{"formula": "thallium tin chloride (TlSnCl₃)", "sg": "R3̄, #148", "xc": "r²SCAN+rVV10", "convex hull distance ΔE_hull [meV/atom]": 34, "atomisation energy per atom [eV/atom]": 3.15, "D_calc [g/cm^3]": 4.56, "E_form (SOC) [eV/atom]": -1.160}
{"formula": "lanthanum magnesium aluminum oxide (LaMgAl₁₁O₁₉)", "sg": "P6₃mc, #186", "xc": "r2SCAN meta-GGA", "convex hull distance ΔE_hull [meV/atom]": 0.0, "atomisation energy per atom [eV/atom]": 6.45, "D_calc [g/cm^3]": 4.25, "experimental value": "LaMgAl11O19 (hexagonal, P63/mmc): density = 4.18 g/cm³ (single crystal)"}
{"formula": "BaSi₆ON₈", "sg": "Imm2, #44", "xc": "r2SCAN meta-GGA", "convex hull distance ΔE_hull [meV/atom]": 0.0, "atomisation energy per atom [eV/atom]": 5.99, "D_calc [g/cm^3]": 3.77}
{"formula": "strontium zinc chromium oxide (SrZnCr₂O₈)", "sg": "R3̄, #148", "xc": "r2SCAN meta-GGA", "convex hull distance ΔE_hull [meV/atom]": 55, "atomisation energy per atom [eV/atom]": 4.86, "D_calc [g/cm^3]": 4.28}
{"formula": "lithium aluminum hydride (Li₂AlH₅)", "sg": "Cmcm, #63", "xc": "r2SCAN meta-GGA", "convex hull distance ΔE_hull [meV/atom]": 20, "atomisation energy per atom [eV/atom]": 2.58, "D_calc [g/cm^3]": 1.01}
{"formula": "thallium lanthanum cadmium chloride (TlLaCdCl₆)", "sg": "P3̄1c, #163", "xc": "r²SCAN+rVV10", "convex hull distance ΔE_hull [meV/atom]": 98, "atomisation energy per atom [eV/atom]": 3.70, "D_calc [g/cm^3]": 3.89, "E_form (SOC) [eV/atom]": -1.923}
{"formula": "cobalt aluminum selenide (CoAl₂Se₄)", "sg": "R3̄m, #166", "xc": "r²SCAN+rVV10", "convex hull distance ΔE_hull [meV/atom]": 42, "atomisation energy per atom [eV/atom]": 4.08, "D_calc [g/cm^3]": 4.45}
{"formula": "francium sodium americium bromide (Fr₂NaAmBr₆)", "sg": "Fm3̄m, #225", "xc": "r²SCAN+rVV10", "convex hull distance ΔE_hull [meV/atom]": 0.0, "D_calc [g/cm^3]": 5.38, "E_form (SOC) [eV/atom]": -1.957}
{"formula": "BiKP₂S₆", "sg": "P2₁, #4", "xc": "r2SCAN meta-GGA", "convex hull distance ΔE_hull [meV/atom]": 0.0, "atomisation energy per atom [eV/atom]": 3.39, "D_calc [g/cm^3]": 3.33, "E_form (SOC) [eV/atom]": -0.593}
{"formula": "silver vanadium chloride (AgVCl₆)", "sg": "R3̄, #148", "xc": "r2SCAN meta-GGA", "convex hull distance ΔE_hull [meV/atom]": 30, "atomisation energy per atom [eV/atom]": 2.97, "D_calc [g/cm^3]": 3.38}
{"formula": "lithium cobalt chromium oxide (Li₄CoCr₃O₈)", "sg": "P2/m, #10", "xc": "r²SCAN+U", "convex hull distance ΔE_hull [meV/atom]": 5, "D_calc [g/cm^3]": 4.51}
{"formula": "Ra₂CmTaO₆", "sg": "Fm3̄m, #225", "xc": "r2SCAN meta-GGA", "convex hull distance ΔE_hull [meV/atom]": 0.0, "atomisation energy per atom [eV/atom]": 6.47, "D_calc [g/cm^3]": 9.98, "total magnetization [μB per formula unit]": 7, "E_form (SOC) [eV/atom]": -3.286}
{"formula": "NaPuCl6", "sg": "Fm-3m", "xc": "r²SCAN+rVV10", "convex hull distance ΔE_hull [meV/atom]": 140, "atomisation energy per atom [eV/atom]": 3.36, "D_calc [g/cm^3]": 2.73, "E_form (SOC) [eV/atom]": -1.817}
{"formula": "C₁₅H₁₂BrNO", "sg": "P2₁, #4", "xc": "r²SCAN+rVV10", "convex hull distance ΔE_hull [meV/atom]": 232, "atomisation energy per atom [eV/atom]": 5.15, "D_calc [g/cm^3]": 1.67}
{"formula": "Cm₅Tc₂O₁₂", "sg": "C2/m, #12", "xc": "r2SCAN meta-GGA", "convex hull distance ΔE_hull [meV/atom]": 0.0, "atomisation energy per atom [eV/atom]": 6.40, "D_calc [g/cm^3]": 10.07, "total magnetization [μB per formula unit]": 0.00, "E_form (SOC) [eV/atom]": -2.941}
{"formula": "InSnF3", "sg": "Cmc21", "xc": "r²SCAN+rVV10", "convex hull distance ΔE_hull [meV/atom]": 116, "atomisation energy per atom [eV/atom]": 3.91, "D_calc [g/cm^3]": 5.27, "E_form (SOC) [eV/atom]": -2.147}
{"formula": "C2O2Cl4", "sg": "P21/c", "xc": "r²SCAN+rVV10", "convex hull distance ΔE_hull [meV/atom]": 91, "atomisation energy per atom [eV/atom]": 3.92, "D_calc [g/cm^3]": 2.07}
{"formula": "BaSrCu3AmO7", "sg": "Pmm2", "xc": "r²SCAN+U", "remark": "One compound that might be among its lowest competing phases, Ba8Sr2Cu15Am5O35 (structure by analogy, space group Pmm2, with 65 atoms in its primitive cell), went uncalculated, so the energy above the hull may be too low", "convex hull distance ΔE_hull [meV/atom]": 68}
{"formula": "CdCs₂GeS₄", "sg": "Fddd, #70", "xc": "r²SCAN+rVV10", "convex hull distance ΔE_hull [meV/atom]": 43, "atomisation energy per atom [eV/atom]": 3.43, "D_calc [g/cm^3]": 3.78}
{"formula": "intermetallic K₂LiAlBi₂", "sg": "Ibam, #72", "xc": "r²SCAN+rVV10", "convex hull distance ΔE_hull [meV/atom]": 0.0, "atomisation energy per atom [eV/atom]": 2.58, "D_calc [g/cm^3]": 4.70, "E_form (SOC) [eV/atom]": -0.510}
{"formula": "MnLi₂GeCl₆", "sg": "R3, #146", "xc": "r²SCAN+U", "convex hull distance ΔE_hull [meV/atom]": 48, "D_calc [g/cm^3]": 2.75}
{"formula": "calcium copper plutonium sulfide (CaCuPuS₃)", "sg": "Cmcm, #63", "xc": "r2SCAN meta-GGA", "convex hull distance ΔE_hull [meV/atom]": 32, "atomisation energy per atom [eV/atom]": 4.78, "D_calc [g/cm^3]": 5.72, "E_form (SOC) [eV/atom]": -1.750}
{"formula": "NaZr₂P₃O₁₂", "sg": "R3̄c, #167", "xc": "r2SCAN meta-GGA", "convex hull distance ΔE_hull [meV/atom]": 0.0, "atomisation energy per atom [eV/atom]": 6.10, "D_calc [g/cm^3]": 3.17, "experimental value": "density = 3.21 g/cm³ (single crystal, directly measured density)"}
{"formula": "potassium plutonium sulfide (KPuS₂)", "sg": "R3̄m, #166", "xc": "r²SCAN+rVV10", "convex hull distance ΔE_hull [meV/atom]": 0.0, "atomisation energy per atom [eV/atom]": 4.67, "D_calc [g/cm^3]": 5.38, "E_form (SOC) [eV/atom]": -1.957}